DFT results

rhombohedral Al5N2P2Sb (space group R3m), uniaxially strained by +2.25% along [11-20]; PET-OMat-S (machine-learned potential); lowest optical phonon at the zone centre (negative if imaginary): 54.42 cm⁻¹
tetragonal Sr2ScAg3 (space group P4/mmm); HSEsol; lowest optical phonon at the zone centre (negative if imaginary): 49.58 cm⁻¹
monoclinic LuHOSe (space group P21/m); r2SCAN+D3(BJ); lowest optical phonon at the zone centre (negative if imaginary): 74.27 cm⁻¹; mean electronic relative permittivity: 5.160; long-wavelength refractive index (mean over directions): 2.272
Li4AuNI2 (space group Immm); rev-vdW-DF2; lowest optical phonon at the zone centre (negative if imaginary): -116.6 cm⁻¹
ZnSnSb2 (space group I-42d), +3.6% biaxial strain in the (001) plane; DFT-LDA; lowest optical phonon at the zone centre (negative if imaginary): 48.07 cm⁻¹
orthorhombic Rb2PdF2Br2 (space group Pmm2); DFT (PBEsol); lowest optical phonon at the zone centre (negative if imaginary): 50.55 cm⁻¹; mean electronic relative permittivity: 2.934; long-wavelength refractive index (mean over directions): 1.713
orthorhombic ordered InP0.25As0.25Sb0.5 (space group Pmm2), under 6 GPa pressure; r2SCAN meta-GGA; lowest optical phonon at the zone centre (negative if imaginary): 21.34 cm⁻¹
TiNiGe (space group Pnma), +1% uniaxial strain along [010]; DFT (PBEsol); lowest optical phonon at the zone centre (negative if imaginary): 109.0 cm⁻¹